DFT results

With r2SCAN+U+rVV10, we obtain for triclinic CsCd2VCl8 (cesium cadmium vanadium chloride) in P-1, #2 an energy above the ground-state hull of 73 meV/atom and a theoretical density of 3.52 g/cm³.